DFT results

## CoMgScY (P4mm)
r²SCAN results
L*: 77
CIE a*: -3
b* (CIELAB color): -2
C*: 3